Calculated properties

When rutile MgF2 in P42/mnm is calculated with r²SCAN, the unit cell volume (Z = 2) is 65.08 Å³.

When monoclinic InGa3Te2SeS in Cm is calculated with r2SCAN+D3(BJ), the unit-cell volume is 449.0 Å³ and the number of formula units Z is 2.

When monoclinic SnCO4 in C2 is calculated with GGA-PBE, the unit-cell volume (Z = 4) is 325.1 Å³.

We ran r²SCAN on rhombohedral Mn3Si in R-3m and found that its unit cell volume (hexagonal axes, 12 atoms) is 143.8 Å³.